Simulation summary

Formula; Space group; Method; Result
In₄Te₂SeS; Cm, No. 8; PBEsol; "cell volume V 450.9 Å³; number of formula units Z 2; volume per atom 28.18 Å³"
La₂S₂Se; Immm, No. 71; LDA; "unit cell volume 315.1 Å³; number of atoms in the cell 10"
NaYS₂; R3̄m, No. 166; r2SCAN; unit-cell volume (hexagonal axes, 12 atoms) 270.8 Å³
Ta₃Se; Pm3̄n, No. 223; MS-PBEl; "unit cell volume 135.6 Å³; number of formula units Z 2"
NaRh2SiP; I4mm; r2SCAN; "conventional cell volume (10 atoms) 156.7 Å³; volume per atom 15.67 Å³"
NaSrSb; F-43m; PET-MAD-S 1.6 (machine-learned potential); "volume of the unit cell 441.7 Å³; number of atoms in the cell 12"
CuSnSb; P3m1, No. 156; r2SCAN; unit cell volume (3 atoms) 70.55 Å³
Fe2PtNi; Pmmm; EAM (force field); "unit-cell volume 47.31 Å³; number of atoms in the cell 4"
NaInSn₂; C222₁, No. 20; r2SCAN; "unit cell volume 484.2 Å³; number of formula units Z 4"
arsenopyrite-type RuSbTe; -; r2SCAN+rVV10; "cell volume (Z = 4) 264.6 Å³; volume per atom 22.05 Å³"
MgWRh₂; P4/mmm, No. 123; TM; "conventional cell volume 58.84 Å³; number of formula units Z 1"
Mg₄SeTe₃; R3m, No. 160; PBEsol; "unit cell volume (hexagonal axes) 755.3 Å³; number of formula units Z 3"